Computed values

| Compound | Space group | Theory | Result |
|---|---|---|---|
| In3AlSb3As | Cm | HSE06 | conventional cell volume 507.7 Å³; number of formula units Z 2 |
| TiZrO₄ | P2₁/m | CHGNet 0.3.0 (machine-learned potential) | unit-cell volume 224.8 Å³; number of atoms in the cell 12; volume per atom 18.73 Å³ |
| W₄Se₇S | Cm | PBE+D3(BJ) | unit-cell volume (24 atoms) 469.6 Å³; volume per atom 19.57 Å³ |
| orthorhombic Sr2Ge | Pnma | r2SCAN | volume of the unit cell (Z = 4) 404.2 Å³ |
| CuLi₅I₃Br₃ | P31m | r2SCAN+D4 | volume of the unit cell (12 atoms) 332.8 Å³; volume per atom 27.73 Å³ |
| SnSi₃S₄Se₄ | P1 | MACE-MPA-0 (machine-learned potential) | unit cell volume (12 atoms) 322.4 Å³ |
| PtGe₂ | P6/mmm | PBE | unit cell volume (Z = 1) 52.23 Å³; volume per atom 17.41 Å³ |
| TaGe₂ | P6₂22 | r2SCAN | unit cell volume 144.2 Å³; number of atoms in the cell 9; volume per atom 16.03 Å³ |